Calculated properties

Calculations on a neutral As interstitial in Al2 As5 B1 Ga2 in R3m (40-atom simulation cell) with optPBE-vdW yield a theoretical largest Eg near the Fermi energy of 0.251 eV and a theoretical HOMO-LUMO gap of 0.000 eV.